Task: estimate the DFT (PBEsol) result for Cs2VF4 (I4/mmm).
Answer: unit cell volume (Z = 2) 259.4 Å³